Computed values

* Ba<sub>2</sub>Cd<sub>3</sub>Bi<sub>4</sub> (No. 64): r2SCAN+rVV10 elastic stiffness constant C<sub>11</sub> 74.1 GPa, elastic stiffness constant C<sub>12</sub> 24.7 GPa, elastic stiffness constant C<sub>13</sub> 24.8 GPa, elastic stiffness constant C<sub>22</sub> 69.6 GPa, elastic stiffness constant C<sub>23</sub> 29.0 GPa, elastic stiffness constant C<sub>33</sub> 71.8 GPa
* Ga<sub>2</sub>Al (No. 12): DFT-r2SCAN elastic stiffness constant C<sub>46</sub> 2.4 GPa